Computed values

compound & space group & functional & result \\
\hline
wurtzite boron monophosphide & P63mc, #186 & HSE06 & cell volume V 46.30 Å³; number of formula units Z 2 \\
KRbSn2O3 & R-3m & GGA-PBEsol & cell volume V (hexagonal axes, 21 atoms) 462.3 Å³ \\
hafnium zirconate & Pban, #50 & LDA & cell volume V 128.4 Å³; number of atoms in the cell 12; volume per atom 10.70 Å³ \\
magnesium orthogermanate & P-3m1, #164 & r²SCAN-L & cell volume V (14 atoms) 153.1 Å³ \\